First-principles data

At the r2SCAN meta-GGA level, CaNi3B2 in P6422 shows a crystal density of 6.13 g cm⁻³, an atomization energy per atom of 5.10 eV per atom and a density of states at the Fermi energy of 0.30 per eV per atom.
According to r2SCAN meta-GGA, CsRuHgAs in P4/nmm has a crystal density of 7.40 g cm⁻³, an atomization energy per atom of 3.00 eV per atom and a density of states at the Fermi energy of 0.584 per eV per atom.
At the r2SCAN meta-GGA level, CsPtTl in P21/m (spin polarisation off) shows a crystal density of 8.32 g cm⁻³ and a density of states at the Fermi energy of 0.197 per eV per atom.
According to r2SCAN meta-GGA, GdPd6Pb in Fm-3m has a crystal density of 12.17 g cm⁻³, a signed distance to the hull of all other phases (positive above) of 19 meV atom⁻¹, an atomization energy per atom of 4.50 eV per atom and a density of states at the Fermi energy of 0.18 per eV per atom.
At the r2SCAN+rVV10 level, K2NiBr6 in P-3m1 shows a crystal density of 3.92 g cm⁻³, a signed distance to the hull of all other phases (positive above) of 97 meV atom⁻¹ and an atomization energy per atom of 2.77 eV per atom.
According to r2SCAN meta-GGA, GdHf2O5F in Imm2 has a crystal density of 9.59 g cm⁻³, a signed distance to the hull of all other phases (positive above) of 107 meV atom⁻¹ and an atomization energy per atom of 7.33 eV per atom.
According to r2SCAN meta-GGA, MgZnO2 in P4/mmm has a crystal density of 5.30 g cm⁻³, a signed distance to the hull of all other phases (positive above) of 47 meV atom⁻¹ and an atomization energy per atom of 4.47 eV per atom.
According to LAK, LiSrP in Pnma has a crystal density of 3.17 g cm⁻³ and a signed distance to the hull of all other phases (positive above) of 17 meV atom⁻¹.